{"formula": "TaPd", "sg": "P4/nmm", "case": "Mo substituting for Ta, 1 in 16", "xc": "r2SCAN+SOC", "average DOS within approximately ±0.4 eV of the Fermi level [states/eV per atom]": 0.613}
{"formula": "Fm-3m Al(100)/P21/c ZrO2(111) interface", "xc": "r2SCAN+rVV10", "remark": "this method failed a lab check: work of separation", "work of separation [J/m^2]": 1.05}
{"formula": "double perovskite Y2NiMnO6", "xc": "r2SCAN+U", "mean onsite force constant of the yttrium atoms [N/m]": 218, "mean onsite force constant of the nickel atoms [N/m]": 220, "mean onsite force constant of the manganese atoms [N/m]": 468, "mean onsite force constant of the oxygen atoms [N/m]": 196}
{"formula": "C22H24Cl4Cu2N6S2", "sg": "P-1", "xc": "HSE06", "calculated band-gap energy [eV]": 3.28}
{"formula": "AgInTe2", "sg": "R3m", "observed": "AgInTe2 (I-42d): Debye temperature = 155.9 K (extrapolated to 0 K)", "xc": "PET-OMAD-S (machine-learned potential)", "elastic Debye temperature θ_D [K]": 137.5}
{"formula": "CsK2Na3Cl6", "sg": "C2/m", "xc": "r2SCAN+rVV10", "calculated band-gap energy [eV]": 5.48}
{"formula": "Li3CmTe3", "sg": "R-3", "xc": "HSE06", "calculated minimum vertical gap between the valence and conduction bands [eV]": 3.06, "calculated E_g (with SOC) [eV]": 2.10}
{"formula": "ZrIrSn", "sg": "P-62c", "case": "In substituting for Sn, 1 in 12", "xc": "HISS", "average DOS within approximately ±0.4 eV of the Fermi level [states/eV per atom]": 0.236}